Calculated properties

Q: What does r2SCAN meta-GGA give for Dy3 Ga9 Pd2 (Immm)?
A: The conventional cell volume (28 atoms) is 500.1 Å³.

Task: estimate the DFT (PBEsol) result for NbFeP (F-43m).
Answer: conventional cell volume (12 atoms) 166.4 Å³ and volume per atom 13.86 Å³

Q: What does DFT-LDA give for C1 Hf1 Mo1 N1 (P3m1)?
A: The conventional cell volume is 42.16 Å³ and the number of atoms in the cell is 4.

Q: What does r2SCAN meta-GGA give for L12 Mn3Rh (Pm-3m)?
A: The conventional cell volume is 56.20 Å³, the number of formula units Z is 1 and the volume per atom is 14.05 Å³.

Q: What does DFT (PBE) give for Ag1 Rb1 Te3 Th1 (Cmcm)?
A: The conventional cell volume is 887.0 Å³ and the number of formula units Z is 4.

Q: What does DFT (PBEsol) give for Ag2Cu3PdSn2 (Pm)?
A: The conventional cell volume is 125.0 Å³ and the number of atoms in the cell is 8.

Task: estimate the r2SCAN meta-GGA result for Fe3 Ir1 (Pm-3n).
Answer: conventional cell volume 102.9 Å³ and number of formula units Z 2

Q: What does r2SCAN meta-GGA give for Nb5 O1 Pt3 (P6_3/mcm)?
A: The conventional cell volume (Z = 2) is 278.8 Å³.

Task: estimate the r2SCAN meta-GGA result for Mg10 Pb1 Tl1 (C2).
Answer: conventional cell volume (24 atoms) 551.6 Å³

Task: estimate the r2SCAN meta-GGA result for SrCrSb (Pnma).
Answer: conventional cell volume (12 atoms) 325.7 Å³

Task: estimate the r2SCAN meta-GGA result for Co1 N1 Ni2 Pd1 (P4/mmm).
Answer: conventional cell volume 53.94 Å³ and number of atoms in the cell 5

Q: What does DFT (PBEsol) give for Cu1 Pt1 Ru1 Ti1 (Pmmm)?
A: The conventional cell volume (Z = 1) is 54.12 Å³ and the volume per atom is 13.53 Å³.

Task: estimate the rigid-ion Morse (force field) result for zinc-blende strontium oxide.
Answer: conventional cell volume (Z = 4) 185.4 Å³

Q: What does HSE06 hybrid DFT give for La2Cr2O3Se2 (I4/mmm) (remark: not the ground state)?
A: The conventional cell volume (18 atoms) is 320.5 Å³.

Q: What does r2SCAN meta-GGA give for CrMnGaC (P63mc)?
A: The conventional cell volume (Z = 2) is 92.40 Å³.

Task: estimate the r2SCAN meta-GGA result for Cu2ZnGeS4 (copper zinc germanium sulfide) (Ama2).
Answer: conventional cell volume 593.1 Å³, number of formula units Z 4 and volume per atom 18.53 Å³

Q: What does DFT (PBEsol) give for As1 Ga1 In1 Sb1 (I2_12_12_1)?
A: The conventional cell volume is 452.4 Å³, the number of formula units Z is 4 and the volume per atom is 28.28 Å³.

Q: What does r2SCAN+rVV10 give for Ag1 Te4 Tl4 Y1 (P2_1/m)?
A: The conventional cell volume (Z = 2) is 664.6 Å³.

Task: estimate the DFT-LDA result for S1 Se1 W1 (P-3m1).
Answer: conventional cell volume (6 atoms) 109.1 Å³ and volume per atom 18.18 Å³

Task: estimate the DFT-LDA result for NaBiO3 (sodium bismuthate) (R3c).
Answer: conventional cell volume (hexagonal axes) 394.5 Å³ and number of atoms in the cell 30

Q: What does rev-vdW-DF2 give for Ag2 Ba1 C2 O6 (P-3)?
A: The conventional cell volume is 170.2 Å³ and the number of formula units Z is 1.

Q: What does vdW-DF3-opt2 give for Ca2 O5 Rb1 Ta1 (Immm)?
A: The conventional cell volume (18 atoms) is 263.0 Å³.

Q: What does MACE-MPA-0 (machine-learned potential) give for SrPd2Ga2 (I4/mmm)?
A: The conventional cell volume is 208.6 Å³ and the number of atoms in the cell is 10.

Task: estimate the revPBE result for Ag2 K1 S4 Sb1 (I-42m).
Answer: conventional cell volume 448.0 Å³ and number of formula units Z 2

Task: estimate the rev-vdW-DF2 result for Ag1 Sr2 Zn1 (Amm2).
Answer: conventional cell volume 251.5 Å³ and number of formula units Z 2

Task: estimate the MACE-MPA-0 (machine-learned potential) result for C54 titanium disilicide (Fddd).
Answer: conventional cell volume (Z = 8) 335.9 Å³ and volume per atom 14.00 Å³

Q: What does r2SCAN meta-GGA give for Fe1 Hf6 Pt2 (Amm2)?
A: The conventional cell volume (18 atoms) is 342.7 Å³.

Q: What does r2SCAN+D3(BJ) give for AgNO2 (silver nitrite) (Imm2)?
A: The conventional cell volume is 104.3 Å³ and the number of atoms in the cell is 8.

Task: estimate the HSE06 hybrid DFT result for Mo3 N8 Ta5 (Amm2).
Answer: conventional cell volume 327.8 Å³ and number of formula units Z 2

Q: What does r2SCAN meta-GGA give for N8 Si5 Sn1 (F-43m)?
A: The conventional cell volume is 506.7 Å³ and the number of formula units Z is 4.

Q: What does r2SCAN+rVV10 give for K3 Se8 Sr2 Y3 (Pm)?
A: The conventional cell volume (Z = 1) is 465.4 Å³.

Q: What does SevenNet-l3i5 (machine-learned potential) give for Cd4 Cu1 Mn1 Sc2 (Amm2)?
A: The conventional cell volume is 314.1 Å³, the number of atoms in the cell is 16 and the volume per atom is 19.63 Å³.